r2SCAN run on CLa₂O₇Si (P-1, #2) finished: C45 = 5.9 GPa, C46 = 6.4 GPa, C56 = -1.3 GPa
r2SCAN run on AuCa₂N (R3m, #160) finished: a = 3.630 Å, cell length c = 21.26 Å, density ρ = 5.976 g/cm^3, mean nearest-neighbor separation = 2.602 Å
r²SCAN+rVV10 shifted to the HSE06 gap run on C₆H₁₁BrN₂O (P-1, #2) finished: long-wavelength refractive index = 1.75, ε_inf = 3.06, RI at 589 nm = 1.80, optical birefringence (λ → ∞) = 0.311, double refraction for 589 nm light = 0.368, V-number = 20
HSE06 + SOC run on AuCoS₂ (P6₃/mmc, #194) finished: undoped electrical conductivity over relaxation time along the a axis at 600 K = 8.7e-05 ×10¹⁸ per Ω m s, undoped electrical conductivity over relaxation time along the a axis at 900 K = 0.0075 ×10¹⁸ per Ω m s, σ_c/τ (undoped, 600 K) = 0.00015 ×10¹⁸ per Ω m s, σ_c/τ (undoped, 900 K) = 0.013 ×10¹⁸ per Ω m s
r2SCAN run on GaMnPd₅ (P4/mmm, #123) finished: 3d orbital population per Mn atom (occupied states) = 5.4, occupied Mn 3d band center relative to the Fermi level = -2.94 eV, 4d orbital population per Pd atom (occupied states) = 9.4, occupied Pd 4d band center relative to the Fermi level = -2.53 eV, 4s orbital population per Ga atom (occupied states) = 1.2, occupied Ga 4s band center relative to the Fermi level = -6.90 eV
r²SCAN+U run on AgCo3(HPO4)2(PO4) (C2/c) finished: effective density of states in the valence band at 300 K = 5.4e+20 cm⁻³, energy separation to the next valence band of the same spin = 0.02 eV, absolute energy difference between the majority- and minority-spin VBMs = 0.02 eV
r2SCAN run on N₃VZn₂ (Cmc2₁, #36) finished: energy above the ground-state hull = 0.0 meV per atom, E_coh = 4.26 eV/atom, density ρ = 5.40 g/cm^3
r2SCAN run on Mg₅Sc₄Zr (P4/mmm, #123) finished: resistivity × MFP, worst axis = 28.6 ×10⁻¹⁶ Ω m²
MS-B86bl run on CoPd₅ (P-62m, #189), (10-10)-plane biaxial strain: +2.25%, cell clamped out of plane (remark: doubtful: the cells may be in different spin or electronic states, so their differences needn't come from the stated change) finished: net magnetic moment μ = 0.66 μB per atom
PET-MAD-S 1.6 (machine-learned potential) run on AsBa₂Cu₂F₂Sb (P4mm, #99), (001) in-plane biaxial strain of +2.4% finished: cell volume per atom = 22.0 Å³ per atom
r2SCAN run on NiSi(100)/Si(111) contact with Ga dopant atoms on interfacial Si sites, 1.3 × 10¹⁴ atoms per square centimeter (remark: an idealized interface; this method failed its lab check) finished: electron injection barrier at the contact = 0.36 eV, Schottky barrier height to p-type material, φ_Bp = 0.41 eV
r2SCAN run on F₆HgIn (P-1, #2) finished: energy separation to the next valence band of the same spin = 0.10 eV
r2SCAN run on GaHf₂Zn₃ (Fmmm, #69) finished: ε_1 at 633 nm = 3.8, imaginary part of the dielectric constant at a wavelength of 633 nm = 17
PBEsol run on AgAs₄Ba₄Li₃ (Imm2, #44) (remark: without LO-TO splitting) finished: highest-frequency Γ mode without LO–TO splitting = 363 cm-1
r²SCAN shifted to the HSE06 gap run on O₁₂Sb₄Sn (I4/mmm, #139) finished: calculated excess of the optical onset over the energy gap = 0.48 eV, photon energy hν at the 10 per micron onset of direct absorption = 4.06 eV, α_dir(589 nm) = 0.00 per μm, η_max of an ideal 0.5 μm thick solar cell (direct transitions only) = 3.9 %
r2SCAN run on C₁₅NNb₄Ti₁₆ (Cm, #8) finished: a = 13.85 Å, unit-cell edge length b = 8.587 Å, cell length c = 9.787 Å
r2SCAN run on breathing pyrochlore Cr₄CuInS₈, Cr 2p core level, reference: chromium, in space group 229 finished: core-electron binding energy (CEBE) measured from the VB top = 574.23 eV, core-electron binding energy shift (ΔCEBE) = -0.03 eV, core-level shift in the initial-state approximation = -0.99 eV, final-state screening contribution to the chemical shift = 0.95 eV
r2SCAN run on AlGeRe (I4mm, #107), 600 K finished: κ_L ∥ a (within one 100 nm grain) = 7.5 W/(m·K), b-axis κ_ph within one 100 nm crystallite = 7.5 W/(m·K), phonon thermal conductivity in the c direction inside one 100 nm grain = 6.4 W/(m·K)
r2SCAN run on FeAsTe (P21/c) finished: shear modulus of elasticity = 99.1 GPa, modulus of elasticity = 232 GPa, Poisson ratio (ν) = 0.17, density ρ = 7.98 g/cm^3, hydrostatic bulk modulus = 117 GPa, universal elastic anisotropy (A_U) = 0.25; vs experiment: density = 7.98 g/cm³ (arsenopyrite type, 298 K, X-ray density)
r2SCAN run on Ba₃P₄O₁₃ (barium tetraphosphate) (P1, #1) finished: formation energy per atom = -2.89 eV/atom
r2SCAN run on Al4SiO8 (C2/m) finished: mean high-frequency relative permittivity = 2.907, directionally averaged long-wavelength refractive index = 1.705; vs experiment: Al4SiO8 (2:1 mullite, Pbam): refractive index = 1.66 (approximate average index)
r²SCAN + SOC run on Ag₂KPS₄ (I-42m, #121) finished: undoped electrical conductivity over relaxation time along the a axis at 900 K = 0.00019 ×10¹⁸ per Ω m s, σ_c/τ (undoped, 900 K) = 0.00015 ×10¹⁸ per Ω m s
r2SCAN run on Cl₄GaINa₄ (C2/m, #12) finished: density ρ = 2.799 g/cm^3, mean nearest-neighbor separation = 2.839 Å, a = 13.85 Å, unit-cell edge length b = 4.150 Å, cell length c = 10.20 Å, interaxial angle β in the conventional cell = 119.4 °
r²SCAN with the coupling to phonons run on Sc3Ti5N8 (R-3m) finished: r2SCAN Sommerfeld coefficient = 20.52 mJ/(mol K²)